PET-OMAD-S (machine-learned potential) predicts that trigonal Hf₂N₂S in P3̄m1 has a S at 298.15 K of 110.00 J/(mol K).
r2SCAN, harmonic, at constant volume gives orthorhombic Sc₃ZnAl₇Ge in Pmmm a r²SCAN-calculated harmonic lattice heat capacity C_v at 298 K of 269 J/(mol K).
r2SCAN gives monoclinic Ba₅Cu in Cm an E_hull of 53 meV per atom, an atomization energy per atom of 2.31 eV/atom, a N(E_F) of 0.57 per eV per atom, a band value of the electronic specific heat coefficient of 8.04 mJ/(mol K²) and a crystal density of 3.68 g/cm3.
PBEsol+DMFT predicts that trigonal PtCu₂Te₆ in P3̄1m has a coefficient of the T-linear term in the electronic heat capacity of 9.549 mJ/(mol K²).
r2SCAN gives tetragonal La₂Cu₄GaAl₃ in P4̄m2 an E_hull of 62 meV per atom, an atomization energy per atom of 4.12 eV/atom, a N(E_F) of 0.68 per eV per atom, a band value of the electronic specific heat coefficient of 16.0 mJ/(mol K²) and a crystal density of 6.09 g/cm3.
PBEsol+DMFT gives rhombohedral Nb₄W₂CoCu in R3̄m a coefficient of the T-linear term in the electronic heat capacity of 38.104 mJ/(mol K²).
r2SCAN+rVV10 gives Sr8SbAs5 in I-4 an E_hull of 50 meV per atom, an atomization energy per atom of 3.70 eV/atom, a N(E_F) of 0.83 per eV per atom, a band value of the electronic specific heat coefficient of 27.4 mJ/(mol K²), a crystal density of 4.63 g/cm3 and a spin-orbit-corrected formation energy per atom of -1.302 eV/atom.
r2SCAN+DMFT at 600 K with a fixed double counting predicts that hexagonal Hf₅CoSn₃ in P6₃/mcm has a percentage of magnetic-ion-derived states at the poorer edge of the DMFT gap E_g, reported as 0 if E_g is zero or set by a wide band of 0.00 % and an electronic heat capacity coefficient by DMFT of 19.62 mJ/(mol K²).
r2SCAN predicts that monoclinic Ta₁₂O₂₉(PO₄) in C2 has an E_hull of 25 meV per atom, an atomization energy per atom of 7.18 eV/atom, a N(E_F) of 0.18 per eV per atom, a band value of the electronic specific heat coefficient of 19.8 mJ/(mol K²), a crystal density of 7.26 g/cm3 and a spin-orbit-corrected formation energy per atom of -2.993 eV/atom.
PBEsol gives monoclinic CuBS₂ in P2₁ a min. optical phonon freq. at Γ (imag. as negative) of 97.83 cm⁻¹, a directionally averaged linear coefficient of thermal expansion (CTE) at 300 K of 13.27 10⁻⁶/K, an overall Grueneisen parameter (T = 300 K) of 1.306, a heat capacity C_p at 300 K of 80.28 J/(mol K) and a S at 298.15 K of 91.96 J/(mol K).
r2SCAN+rVV10 gives rhombohedral K₄MgBr₆ in R3̄c a heat capacity at constant volume (50 K) of 143 J/(mol K), a heat capacity at constant volume (100 K) of 222 J/(mol K), a heat capacity at constant volume (200 K) of 258 J/(mol K), a heat capacity at constant volume (298 K) of 267 J/(mol K), a heat capacity at constant volume (600 K) of 273 J/(mol K) and a heat capacity at constant volume (1000 K) of 274 J/(mol K).
r2SCAN predicts that hexagonal La₃Rh₂IrSn₃ in P6̄2m has an E_hull of 2 meV per atom, an atomization energy per atom of 5.31 eV/atom, a N(E_F) of 0.79 per eV per atom, a band value of the electronic specific heat coefficient of 16.83 mJ/(mol K²), a crystal density of 9.36 g/cm3 and a spin-orbit-corrected formation energy per atom of -0.914 eV/atom.
r2SCAN gives tetragonal Ba₂Ag₂TeSeF₂ in P4mm a phonon entropy at 50 K of 65.6 J/(mol K), a phonon entropy at 100 K of 152.0 J/(mol K), a phonon entropy at 200 K of 270.4 J/(mol K), a phonon entropy at 298 K of 346.4 J/(mol K), a phonon entropy at 600 K of 483.2 J/(mol K) and a phonon entropy at 1000 K of 584.8 J/(mol K).
r2SCAN predicts that clinocervantite (antimony tetroxide) has a heat capacity at constant volume (50 K) of 0.34 k_B per atom, a heat capacity at constant volume (100 K) of 0.94 k_B per atom, a heat capacity at constant volume (200 K) of 1.80 k_B per atom, a heat capacity at constant volume (298 K) of 2.27 k_B per atom, a heat capacity at constant volume (600 K) of 2.77 k_B per atom and a heat capacity at constant volume (1000 K) of 2.91 k_B per atom. As measured, Sb2O4 (phase not stated) has a heat capacity of 114.68 J/(mol K) (298 K).
PBEsol+DMFT gives tetragonal Cr₄ZnGa in P4/nmm (remark: not the ground state) a coefficient of the T-linear term in the electronic heat capacity of 25.866 mJ/(mol K²).
PBEsol+DMFT predicts that gamma′-Ni3Al in Pm-3m has a coefficient of the T-linear term in the electronic heat capacity of 20.704 mJ/(mol K²). Experiment gives it a Sommerfeld coefficient of 10.74 ×10⁻⁴ k_B/K per atom for Ni3Al (Cu3Au type, zero field, fit with spin-fluctuation term, low-temperature heat capacity).
r2SCAN gives Y4FeGe8 in Pmm2 an E_hull of 38 meV per atom, an atomization energy per atom of 4.62 eV/atom, a N(E_F) of 0.38 per eV per atom, a band value of the electronic specific heat coefficient of 11.7 mJ/(mol K²) and a crystal density of 6.18 g/cm3.
PET-OMAD-S (machine-learned potential) predicts that NiAs-type RhBi in P6₃/mmc has a S at 298.15 K of 85.28 J/(mol K).
r2SCAN gives trigonal Sc₃N₂S in P3̄m1 an E_hull of 29 meV per atom, an atomization energy per atom of 6.23 eV/atom, a N(E_F) of 0.20 per eV per atom, a band value of the electronic specific heat coefficient of 2.82 mJ/(mol K²) and a crystal density of 4.06 g/cm3.
r2SCAN gives orthorhombic SrNi₅Zn₇ in Imm2 an E_hull of 58 meV per atom, an atomization energy per atom of 2.92 eV/atom, a N(E_F) of 0.39 per eV per atom, a band value of the electronic specific heat coefficient of 11.8 mJ/(mol K²) and a crystal density of 7.71 g/cm3.
PBEsol+DMFT predicts that rhombohedral TaNiCoCu₃ in R3m has a coefficient of the T-linear term in the electronic heat capacity of 14.544 mJ/(mol K²).
PBEsol+DMFT predicts that tetragonal NdFeSi₃ in I4mm has a coefficient of the T-linear term in the electronic heat capacity of 5.295 mJ/(mol K²).
r2SCAN gives triclinic Zr₃CrMn₈ in P1 an E_hull of 81 meV per atom, an atomization energy per atom of 3.91 eV/atom, a N(E_F) of 0.68 per eV per atom, a band value of the electronic specific heat coefficient of 19.1 mJ/(mol K²) and a crystal density of 6.55 g/cm3.
r2SCAN predicts that tetragonal La₅Ag₂Bi in I4/mcm has an E_hull of 38 meV per atom, an atomization energy per atom of 3.90 eV/atom, a N(E_F) of 1.00 per eV per atom, a band value of the electronic specific heat coefficient of 18.80 mJ/(mol K²), a crystal density of 7.28 g/cm3 and a spin-orbit-corrected formation energy per atom of -0.434 eV/atom.